Simulation summary

1. NiGe on SiGe(110): r2SCAN with HSE06 band edges electron barrier 0.702 eV, hole barrier 0.332 eV